[DFT-PBEsol] LaTi2O5F [P1]: magnetic moment = 0.00 μB per formula unit
[DFT-r2SCAN] Hf6C2N5 [R-3m]: magnetic moment = 0.00 μB per formula unit
[revPBE] Heusler MnNi2Sn: magnetic moment = 3.96 μB per formula unit
[DFT-r2SCAN] Nb-Ru compound NbRu3 [P6_3/mmc]: magnetic moment = 0.00 μB per formula unit
[DFT-r2SCAN] Ni4Al4GeSi [P3m1]: magnetic moment = 0.00 μB per formula unit
[DFT-r2SCAN] molybdenum germanide (Mo9Ge) [P2/m]: magnetic moment = 0.00 μB per formula unit
[r²SCAN+U] rubidium aluminum plutonium oxide (Rb2AlPu3O12) [C2/m]: magnetic moment = 0.00 μB per formula unit
[DFT (LDA)] Sc-Mn-Ni compound Sc2MnNi3 [P6_3/mmc]: magnetic moment = 2.51 μB per formula unit
[DFT-r2SCAN] Li2Sc3P3S [P4/mmm]: magnetic moment = 0.00 μB per formula unit
[revPBE] calcite-type VBO3: magnetic moment = 2.0 μB per formula unit
[r²SCAN+U] Cs2AgFeF6 [R-3m]: magnetic moment = 0.00 μB per formula unit
[r²SCAN+D4] HgSO4 [Pmn21]: magnetic moment = 0.00 μB per formula unit
[DFT-r2SCAN] B16C9N13 [P-3]: magnetic moment = 0.00 μB per formula unit
[r²SCAN+rVV10] GdO [P63/mmc]: magnetic moment = 0.00 μB per formula unit
[DFT-r2SCAN] Na2MoCl5F [Cm] (remark: another spin order may be lower): magnetic moment = 2.00 μB per formula unit
[r²SCAN+rVV10] lanthanum bismuth telluride (La4BiTe7) [P-4m2]: magnetic moment = 0.00 μB per formula unit
[DFT-r2SCAN] calcium nickel oxide (Ca2Ni2O5) [Pbam]: magnetic moment = 0.00 μB per formula unit
[DFT-PBEsol] Mo-Ru-Ni-Al compound MoRuNiAl [F-43m] (remark: another spin order may be lower): magnetic moment = 0.98 μB per formula unit
[DFT-r2SCAN] Hf3Ti9Sn3C8As3 [Pm]: magnetic moment = 0.00 μB per formula unit
[DFT-r2SCAN] Sc2AlN [C2/c]: magnetic moment = 0.00 μB per formula unit
[LAK] Zr2Mo2InTe8 [Imm2] (remark: another spin order may be lower): magnetic moment = 1.03 μB per formula unit
[DFT-r2SCAN] iron chromium oxide (FeCr2O4) [Fd-3m] (remark: in its own antiferromagnetic order): magnetic moment = 0.00 μB per formula unit
[DFT-PBE] vanadium cobalt boride (VCo3B2) [P6/mmm]: magnetic moment = 0.00 μB per formula unit
[rev-vdW-DF2] tungsten phosphide (WP2) [Cmce]: magnetic moment = 0.00 μB per formula unit
[DFT-r2SCAN] Fe-Pd-Co compound Fe2PdCo6 [C2/m] (remark: another spin order may be lower): magnetic moment = 17.12 μB per formula unit
[DFT-r2SCAN] iron aluminum selenide (Fe2AlSe4) [P-3m1]: magnetic moment = 0.00 μB per formula unit
[DFT-r2SCAN] VHfCN [P4/mmm] (remark: doubtful: the run may have ended in a false, metastable or unconverged electronic or spin state): magnetic moment = 0.00 μB per formula unit
[vdW-DF-cx] Cr5NiS8 [P-1] (remark: not the ground state): magnetic moment = 11.43 μB per formula unit
[DFT-r2SCAN] Sc-Ni-In compound Sc2Ni2In [P4/mbm]: magnetic moment = 0.00 μB per formula unit
[r²SCAN+rVV10] ScSnSe3 [P-31m]: magnetic moment = 0.00 μB per formula unit
[r²SCAN+rVV10] copper rhodium telluride (CuRhTe4) [P2/m]: magnetic moment = 0.00 μB per formula unit
[DFT-r2SCAN] lutetium nickel boride (LuNiB4) [Pbam]: magnetic moment = 0.00 μB per formula unit